triclinic RbAg₂ReBr₈ [P1̄] was studied in r2SCAN+rVV10, where its magnetic moment equals 0.00 μB per atom.
monoclinic YMg₃Sn₆ [P2₁/m] was studied in r2SCAN, where its formation energy equals -0.17 eV per atom.
Li2ZnSnSe2Te2 [C2] was studied in LDA, where its formation energy equals -0.64 eV per atom.
Within r2SCAN+rVV10 with HSE06 band edges, a hydrogen interstitial defect in orthorhombic AsS (arsenic monosulfide) [Pbcn] (in the growth limit that most favours this defect) is found to have a formation energy with Fermi level at valence band top (charge +1) of 0.67 eV and a formation energy with Fermi level at valence band top (charge -1) of 2.30 eV.
Si₀.₆₆La₀.₃₄O₁.₈₃ glass was studied in r2SCAN+rVV10 (remark: a learned potential made the glass; this method failed its lab check; its conductivities tend to be low), where its Allen-Feldman thermal conductivity (600 K) equals 0.761 W/(m K).
monoclinic SrLaCoRuO₆ [Pc] was studied in r2SCAN+U, where its mean Bader charge (Sr) equals 1.63 e, its mean Bader charge (La) equals 2.17 e, its mean Bader charge (Co) equals 1.44 e, its mean Bader charge (Ru) equals 2.07 e and its mean Bader charge (O) equals -1.22 e.
Within r2SCAN with HSE06 band edges, oxygen replacing fluorine in Ruddlesden-Popper K₃Zn₂F₇ (8g (0, 0.5, 0.09), in the defect's most favourable growth limit) is found to have a formation energy with Fermi level in mid gap of 1.56 eV.
Within r2SCAN, KTl2InF6 [P21/c] is found to have a mean Bader charge (K) of 0.89 e, a mean Bader charge (Tl) of 0.88 e, a mean Bader charge (In) of 2.17 e and a mean Bader charge (F) of -0.80 e.